Calculated properties

BaSrSeSO$_{8}$ (P3m1, #156) by r2SCAN => unit cell volume (Z = 1) 213.8 Å³, volume per atom 17.81 Å³
half-Heusler TaFeSb by LDA => cell volume 198.4 Å³, number of formula units Z 4
Li4FePdO6 (C2) by r2SCAN+U => conventional cell volume 210.5 Å³, number of formula units Z 2, volume per atom 8.770 Å³
ZrGe$_{7}$ (Pmma, #51) by r2SCAN => cell volume V 377.1 Å³, number of atoms in the cell 16, volume per atom 23.57 Å³
ScInSn (Cmcm) by PET-MAD-S 1.6 (machine-learned potential) => cell volume V (Z = 4) 278.0 Å³
cubic LaAlO3 (Pm-3m) by PBE => cell volume (Z = 1) 55.34 Å³, volume per atom 11.07 Å³
As$_{2}$SeS (P1, #1) by rev-vdW-DF2 => cell volume V 288.4 Å³, number of formula units Z 3
NaFe$_{2}$IO$_{6}$ (R3, #146) by HISS => volume of the conventional unit cell (hexagonal axes, Z = 3) 359.8 Å³, volume per atom 11.99 Å³
ScMgPd (P-62m, #189) by r2SCAN => conventional cell volume 172.4 Å³, number of formula units Z 3, volume per atom 19.16 Å³
Pb2SbNbTe6 (P-3m1) by PBEsol => volume of the unit cell (10 atoms) 333.3 Å³, volume per atom 33.33 Å³
LaUTe$_{2}$ (P4/mmm, #123) by r2SCAN => conventional cell volume (Z = 1) 131.4 Å³
Pb$_{2}$HfSnO$_{6}$ (Pmm2, #25) by vdW-DF-cx => cell volume (Z = 1) 141.9 Å³